Simulation summary

- triclinic Br6FeSrTl2 (space group P-1): r²SCAN+U+rVV10 me* 29.00 m_e
- tetragonal CaCuN (space group P4_2/mmc), cobalt incorporated on the copper sublattice, defect formation energy minimized over growth conditions: r²SCAN with HSE06 band edges (remark: further charges may be stable) defect formation energy at mid-gap 0.05 eV
- orthorhombic BiCaCsF6 (space group Imma): r2SCAN average partial charge on cesium by Bader partitioning 0.94 e, average partial charge on calcium by Bader partitioning 1.68 e, average partial charge on bismuth by Bader partitioning 2.25 e, average partial charge on fluorine by Bader partitioning -0.81 e
- tetragonal Co4Ni (space group I4/m): r2SCAN first moment of the normalized cobalt partial phonon density of states 198 cm-1, first moment of the normalized nickel partial phonon density of states 201 cm-1
- Ag8SnSe6 (space group Pmn21): r2SCAN ⟨V_Bader⟩(Ag) 20.7 Å³, ⟨V_Bader⟩(Sn) 19.5 Å³, ⟨V_Bader⟩(Se) 27.2 Å³
- LiScGe (space group P-62m): r2SCAN interband part of Im ε(ω) at a photon energy of 0.5 eV 10, interband part of Im ε(ω) at a photon energy of 0.75 eV 9.4, interband part of Im ε(ω) at a photon energy of 1 eV 16, interband part of Im ε(ω) at a photon energy of 1.25 eV 21, interband part of Im ε(ω) at a photon energy of 1.5 eV 21, interband part of Im ε(ω) at a photon energy of 2 eV 25
- Co4AgSn5 (space group P4/mmm): rev-vdW-DF2 average DOS within approximately ±0.2 eV of the Fermi level 0.746 states/eV per atom, spin polarization near the Fermi level -47.55 %, highest spin moment of any atom 0.634 μB
- MgSb2O6(100) (P4_2/mnm)/SnO2(100) (P4_2/mnm) interface: r²SCAN+rVV10 work of separation W_sep 3.30 J m-2, closest atomic contact across the interface 2.00 Å, interface dipole (ID) 0.00157 eV